At the r2SCAN+rVV10 level, amorphous Si42Al34Mg24 oxide (remark: a learned potential made the glass; this method failed its lab check; its conductivities tend to be low) shows a Allen-Feldman thermal conductivity (100 K) of 0.496 W/(m K), a Allen-Feldman thermal conductivity (150 K) of 0.725 W/(m K), a Allen-Feldman thermal conductivity (200 K) of 0.886 W/(m K), a Allen-Feldman thermal conductivity (250 K) of 1.00 W/(m K), a Allen-Feldman thermal conductivity (400 K) of 1.20 W/(m K) and a Allen-Feldman thermal conductivity (500 K) of 1.26 W/(m K).